Calculated properties

Formula, Space group, Case, Method, Result
YHfCoGe₂, "I-4m2, tetragonal", -, PBEsol+DMFT, electronic specific heat coefficient 10.490 mJ/(mol K²)
Hf3TiC2N2, Pmm2, -, PBEsol+DMFT, electronic specific heat coefficient 3.968 mJ/(mol K²)
La₂NiIr₃P₄, "P-4m2, tetragonal", -, r2SCAN, formation energy relative to the convex hull 41 meV/atom; cohesive energy 5.84 eV/atom; density of states at the Fermi level 0.48 per eV per atom; Sommerfeld constant without mass enhancement 11.2 mJ/(mol K²); ρ 10.2 g/cm³; spin-orbit-corrected formation energy per atom -1.092 eV/atom
TaMoRhPt, "Pmmm, orthorhombic", -, PBEsol+DMFT, electronic specific heat coefficient 5.648 mJ/(mol K²)
alpha-terbium metaborate (TbB3O6), -, -, "PBEsol, quasi-harmonic to first order, at constant pressure, with the electrons' part, if any", heat capacity at constant pressure at 300 K by PBEsol 145 J/(mol K)
BaCa₁₁, "P6/mmm, hexagonal", -, r2SCAN, formation energy relative to the convex hull 29 meV/atom; cohesive energy 2.05 eV/atom; density of states at the Fermi level 1.16 per eV per atom; Sommerfeld constant without mass enhancement 32.8 mJ/(mol K²); ρ 1.76 g/cm³
TlAmS₂, "R-3m, rhombohedral", -, r2SCAN+rVV10, formation energy relative to the convex hull 0.0 meV/atom; cohesive energy 4.24 eV/atom; density of states at the Fermi level 0.45 per eV per atom; Sommerfeld constant without mass enhancement 4.24 mJ/(mol K²); ρ 7.97 g/cm³; spin-orbit-corrected formation energy per atom -1.452 eV/atom
Ni(O₂)Cl, "P-1, triclinic", -, r2SCAN+U+rVV10, formation energy relative to the convex hull 159 meV/atom; density of states at the Fermi level 0.36 per eV per atom; Sommerfeld constant without mass enhancement 3.40 mJ/(mol K²); ρ 3.68 g/cm³
EuAl₂Ge, "Pnma, orthorhombic", -, r2SCAN, formation energy relative to the convex hull 0.0 meV/atom; cohesive energy 3.81 eV/atom; density of states at the Fermi level 0.13 per eV per atom; Sommerfeld constant without mass enhancement 1.24 mJ/(mol K²); ρ 5.36 g/cm³
Nd₇AsBr₁₂, "R-3, rhombohedral", -, r2SCAN+rVV10, formation energy relative to the convex hull 16 meV/atom; density of states at the Fermi level 0.17 per eV per atom; Sommerfeld constant without mass enhancement 8.2 mJ/(mol K²); ρ 5.23 g/cm³
MoGeSi, "P4/nmm, tetragonal", -, r2SCAN, formation energy relative to the convex hull 0.0 meV/atom; cohesive energy 5.04 eV/atom; density of states at the Fermi level 0.12 per eV per atom; Sommerfeld constant without mass enhancement 0.81 mJ/(mol K²); ρ 7.26 g/cm³
CdSnPSb, "I2₁2₁2₁, orthorhombic", -, PET-OMAD-S (machine-learned potential), wavenumber of the lowest-lying optical phonon at the Brillouin zone centre (negative if imaginary) 42.91 cm⁻¹; mean coefficient of linear thermal expansion at T = 300 K 1.419 10⁻⁶/K; overall Grueneisen parameter (T = 300 K) 0.156; constant-pressure heat capacity (Cp) at 300 K 94.28 J/(mol K); third-law entropy at 298.15 K 160.04 J/(mol K)
Ti3NbRu3Co, P4mm, -, PBEsol+DMFT, electronic specific heat coefficient 30.176 mJ/(mol K²)
Ti₆CoCu₅, "C2/m, monoclinic", -, PBEsol+DMFT, electronic specific heat coefficient 55.54 mJ/(mol K²)
WMnFeGa, F-43m, -, PBEsol+DMFT, electronic specific heat coefficient 1.256 mJ/(mol K²)
Ba2Mg(BO3)2, R-3m, -, r2SCAN, phonon entropy S_ph(50 K) 19 J/(mol K); phonon entropy S_ph(100 K) 60 J/(mol K); phonon entropy S_ph(200 K) 145 J/(mol K); phonon entropy S_ph(298 K) 213 J/(mol K); phonon entropy S_ph(600 K) 364 J/(mol K); phonon entropy S_ph(1000 K) 493 J/(mol K)
CrAsTe, "P2₁3, cubic", -, r2SCAN, phonon entropy S_ph(50 K) 8.7 J/(mol K); phonon entropy S_ph(100 K) 32.1 J/(mol K); phonon entropy S_ph(200 K) 72.0 J/(mol K); phonon entropy S_ph(298 K) 99.0 J/(mol K); phonon entropy S_ph(600 K) 149.7 J/(mol K); phonon entropy S_ph(1000 K) 187.5 J/(mol K)
Y₃CoSn₂, "Pnma, orthorhombic", -, r2SCAN, formation energy relative to the convex hull 71 meV/atom; cohesive energy 4.59 eV/atom; density of states at the Fermi level 0.53 per eV per atom; Sommerfeld constant without mass enhancement 7.50 mJ/(mol K²); ρ 6.11 g/cm³; spin-orbit-corrected formation energy per atom -0.661 eV/atom
IrNi₅, "P-62m, hexagonal", P = 16 GPa, PBEsol+DMFT, electronic specific heat coefficient 45.720 mJ/(mol K²)
YVGe₃, "P6₃/mmc, hexagonal", -, r2SCAN, formation energy relative to the convex hull 31 meV/atom; cohesive energy 4.60 eV/atom; density of states at the Fermi level 0.16 per eV per atom; Sommerfeld constant without mass enhancement 1.90 mJ/(mol K²); ρ 6.42 g/cm³
Sr2Pd3GaSb4, P-4m2, -, r2SCAN, formation energy relative to the convex hull 64 meV/atom; cohesive energy 3.62 eV/atom; density of states at the Fermi level 0.34 per eV per atom; Sommerfeld constant without mass enhancement 8.0 mJ/(mol K²); ρ 7.25 g/cm³; spin-orbit-corrected formation energy per atom -0.723 eV/atom
Y₆GeSe₃S₂, "C2/m, monoclinic", -, r2SCAN, formation energy relative to the convex hull 2 meV/atom; cohesive energy 5.51 eV/atom; density of states at the Fermi level 0.35 per eV per atom; Sommerfeld constant without mass enhancement 10.1 mJ/(mol K²); ρ 5.38 g/cm³
HfZr₂Rh, "P4/mmm, tetragonal", -, PBEsol+DMFT, electronic specific heat coefficient 10.600 mJ/(mol K²)
RhFe₇, "Fm-3m, cubic", -, PBEsol+DMFT, electronic specific heat coefficient 189.52 mJ/(mol K²)